Simulation summary

Q: What does PET-OMAD-S (machine-learned potential) give for LiGaSnS4 (I-4)?
A: The lowest zone-center optical phonon frequency (negative if imaginary) is 94.50 cm-1.

Q: What does vdW-DF-cx give for HfNiSi3 (P2/m) (+1.6% biaxial strain in the (100) plane, other dimensions held)?
A: The average DOS within approximately ±0.2 eV of the Fermi level is 0.199 states/eV per atom.